| Formula | Symmetry | Theory | Result |
|---|---|---|---|
| CsKS | Pnma | PET-OMat-S+D3(BJ) (machine-learned potential) | unit cell volume 411.3 Å³; number of atoms in the cell 12 |
| InN4ScY2 | C2/m, monoclinic | GGA-PBE | unit cell volume 216.1 Å³; number of formula units Z 2 |
| GeSi6C7 | Cmc21 | r²SCAN | unit cell volume (Z = 4) 590.8 Å³; volume per atom 10.55 Å³ |
| KLaSe6Sn2 | P4/mmm, tetragonal | PW91 | unit cell volume (10 atoms) 309.2 Å³ |